DFT results

- LiAgZrSe₃ in P2₁/m: r²SCAN+SOC band gap E_g including spin-orbit coupling (r2SCAN) 1.08 eV
- (NH₄)₂(HSO₄)(H₂PO₄) in P2₁: DFT-HSE06 calculated bandgap 7.2 eV